Crystal	Space group	Functional	Result
IrTe6I3	#167	r2SCAN+D4	volume of the unit cell (hexagonal axes) 2100 Å³; number of atoms in the cell 60
AuAlSe2	#122	SevenNet-l3i5 (machine-learned potential)	volume of the unit cell 405.3 Å³; number of atoms in the cell 16; volume per atom 25.33 Å³
KLiTe	P63/mmc	DFT-PBE	volume of the unit cell 191.2 Å³; number of atoms in the cell 6
Ag	#225	DFT-PBE	volume of the unit cell 71.25 Å³; number of atoms in the cell 4
MgTe	#216	DFT-PBE	volume of the unit cell (8 atoms) 275.6 Å³
Lu3GaSiGe3O14	#12	SevenNet-0 (machine-learned potential)	volume of the unit cell 460.7 Å³; number of atoms in the cell 44
Heusler alloy Ru2TiGe	-	DFT-r2SCAN	volume of the unit cell (16 atoms) 220.3 Å³
TiSb2	#129	PET-OMAD-S (machine-learned potential)	volume of the unit cell (6 atoms) 130.9 Å³